First-principles data

r2SCAN predicts that Rb3NaZn2F8 (P-3m1) has a me* of 0.59 m0.

r2SCAN+rVV10 gives PrICl2 (P21/m) a me* of 1.10 m0.

r2SCAN gives Cs2Tl2PtO6 (C2/m) a me* of 0.67 m0.

r2SCAN+rVV10 predicts that Cs3GeAsSe5 (P21/c) has a me* of 1.60 m0.

AM05 predicts that Mg3HgO4 (P-6m2) has a me* of 0.17 m0.

r2SCAN+U gives ZnFeSnO4 (P4122) a me* of 0.28 m0.

r2SCAN+D4 gives C6H2B2Cl2O4 (P-1) (at 2 GPa) a me* of 1.56 m0.

r2SCAN gives FrBe2(BO3)F2 (R32) a me* of 0.46 m0.

r2SCAN+rVV10 predicts that BaSb2Te4 (Cmcm) has a me* of 0.19 m0.

r2SCAN+rVV10 predicts that RbTl2ZnBr5 (I4/mcm) has a me* of 0.75 m0.

PBEsol predicts that AgYIn2I6 (R3) (with the lattice vectors of KYIn2I6) has a me* of 1.30 m0.

LDA gives MgSn2O3 (P4mm) (remark: doubtful) a me* of 0.87 m0.

r2SCAN predicts that Ca2Ta2O7 (Fd-3m) (ε_[111] = -1.6%, uniaxial) has a me* of 0.70 m0.

mBJ gives LuGaO3 (C2/m) a me* of 0.46 m0.

r2SCAN predicts that Ag2CdSiS4 (I-42m) has a me* of 0.23 m0.

r2SCAN+D3(BJ) gives H2AlCl5 (P1) a me* of 0.50 m0.

r2SCAN predicts that AgCr5S8 (P21/m) has a me* of 4.20 m0.

WC gives half-Heusler TiPtGe (F-43m) a me* of 0.54 m0.

r2SCAN+rVV10 gives SbAsTeSe2 (R3m) a me* of 0.14 m0.

r2SCAN predicts that AuCoS2 (P63/mmc) has a me* of 0.54 m0.

r2SCAN+rVV10 gives KCuSbCl6 (P1) a me* of 49.00 m0.

r2SCAN gives NaNpO2(AsO4) (P-1) a me* of 4.40 m0.

r2SCAN+rVV10 gives LaAgTeSe (P21/c) a me* of 0.38 m0.

r2SCAN+rVV10 predicts that SrSn5Te6 (C2/m) has a me* of 0.19 m0.